Simulation summary

According to DD-RSH-CAM, Ba2HfZrO6 (#123) (-1.6% biaxial strain in the (001) plane) has a calculated band gap of 5.93 eV. At the HSE06 level, SrPb4Se5 (#71) shows a calculated band gap of 1.35 eV. At the PBEsol+SOC level, MgAg2SnSe4 (#82) shows a calculated band gap of 0.15 eV. According to HSE06+D3(BJ), Zr2TiS2Se4 (#156) (+2% biaxial strain in the (0001) plane, other dimensions held) has a calculated band gap of 0.81 eV. According to r²SCAN, Ni8Pd (#139) has a calculated band gap of 0.00 eV. According to GW (G0W0 from r2SCAN), ordered AlP0.8Sb0.2 (#119) has a calculated band gap of 1.52 eV. At the r²SCAN level, PbY7N7 (#123) shows a calculated band gap of 0.00 eV. At the HSE06 level, SrGe2O5 (#15) shows a calculated band gap of 4.85 eV. At the r²SCAN level, ZrGe2N4 (#122) shows a calculated band gap of 3.20 eV. According to HSE06, La5Y3Se8 (#166) has a calculated band gap of 0.00 eV. At the HSE03 level, Zn2Pd6B (#225) shows a calculated band gap of 0.00 eV. According to HSE06, Ba6CaHf(BO3)6 (#148) has a calculated band gap of 6.33 eV. At the HSE06 level, FrCrS2 (#166) (spins parallel) shows a calculated band gap of 2.03 eV. According to an optimally tuned hybrid, Ca4Al6O13 (I-43m) has a calculated band gap of 7.19 eV. At the HSE06 level, Sc3As2S (#164) (+1.2% biaxial strain in the (0001) plane) shows a calculated band gap of 0.00 eV. According to HSE06, a (100)-oriented surface of Nb2CuSi2 (#71) (5.5 Å film) has a calculated band gap of 0.00 eV.